Computed values

[DFT-r2SCAN] Nb2RhV in No. 40: elastic constant C44 = 137 GPa, elastic constant C55 = 73.8 GPa, elastic constant C66 = 74.1 GPa
[DFT-HSE06] NbO6Ta2 in No. 136: density of states within about 0.4 eV of the Fermi energy = 0.220 states/eV per atom
[r2SCAN+U] Ba2Mo3O10 in No. 12: average self-force constant of Ba = 79 N/m, average self-force constant of Mo = 548 N/m, average self-force constant of O = 215 N/m
[SOGGA] ordered Cs0.2K0.8H in No. 12 (remark: doubtful: it includes the strain energy of another functional's geometry): heat of formation = -0.17 eV atom⁻¹
[DFT-r2SCAN] MgS3Zn2 in No. 44, (132) face, MgS3Zn2-terminated, with MgS3Zn2 beneath, from the bulk band edges: VBM depth below vacuum = 6.47 eV
[r2SCAN+rVV10] P63/mmc Ti2GaN(0001) on R-3m KLuS2(0001) (remark: this method failed a lab check: work of separation): separation work = 0.369 J/m2
[r2SCAN+U] DyH3NiO7S in No. 62: average Bader volume of Dy = 13.3 Å3, average Bader volume of Ni = 8.8 Å3, average Bader volume of H = 1.9 Å3, average Bader volume of S = 3.5 Å3, average Bader volume of O = 14.0 Å3
[DFT-r2SCAN] LaCoIr in C2/m: Neel temperature = 745 K, T_MF = 1050 K, paramagnetic Curie temperature θ_p = 647 K, magnon bandwidth W = 606 meV
[r2SCAN+rVV10] amorphous Si58La30Ca12 oxide (remark: a learned potential made the glass): dens. = 3.91 g/cm³
[r2SCAN+rVV10 with HSE06 band edges] KAuO2(011)/hexagonal Si3N4(11-20): valence band offset (KAuO2 relative to Si3N4) = 1.64 eV, conduction band offset (KAuO2 relative to Si3N4) = -1.25 eV
[r2SCAN+U] O6PuRa2Sc in No. 225: number of electrons in occupied 3d states per Sc atom = 1.2, centre of gravity of the occupied Sc 3d states with respect to the top of the valence band = -2.54 eV, number of electrons in occupied 6d states per Pu atom = 1.7, centre of gravity of the occupied Pu 6d states with respect to the top of the valence band = -3.16 eV, number of electrons in occupied 5f states per Pu atom = 4.6, centre of gravity of the occupied Pu 5f states with respect to the top of the valence band = -1.67 eV
[DFT-r2SCAN] Rh3RuSi4Sr2 in No. 115: Drude plasma frequency = 3.76 eV, rms Fermi velocity ⟨v_F²⟩^(1/2) = 5.77 ×10⁵ m/s, product of resistivity and mean free path = 21.1 ×10⁻¹⁶ Ω m², smallest intraband plasma frequency = 3.39 eV, maximum plasma energy ħω_p = 4.41 eV, ρ_0λ along the best axis = 18.5 ×10⁻¹⁶ Ω m²
[r2SCAN with spin–orbit coupling] Ca2AgTaO6 in P21/m (remark: The undoped crystal's own electrons and holes change the coefficient by 10 μV/K or more up to 10¹⁸ per cm³ at 600 K and up to 10¹⁹ at 900 K, and the second set's often at heavier doping and lower temperature too. Those values, of which some even have their sign reversed, hang on the gap, and on giving electrons and holes the same relaxation time. r2SCAN usually makes a gap too narrow. HSE06 gives these bands a gap of 1.67 eV): undoped electrical conductivity over relaxation time at 600 K = 0.0041 ×10¹⁸ per Ω m s, undoped electrical conductivity over relaxation time at 900 K = 0.10 ×10¹⁸ per Ω m s
[r2SCAN+rVV10] Ca5Cl12Sn in No. 12: tin electric field gradient (V_zz) = 3.93 ×10²¹ V/m², EFG asymmetry parameter η at the Sn site = 0.00
[r2SCAN+rVV10] Cs2Na2ThSe4 in C2/m: centre of gravity of the occupied Se 4p states with respect to the top of the valence band = -0.99 eV
[r2SCAN+rVV10] hexagonal Mg2Ni, [11-20]–[1-100] shear strain: +0.75%: density of states within about 0.4 eV of the Fermi energy = 0.476 states/eV per atom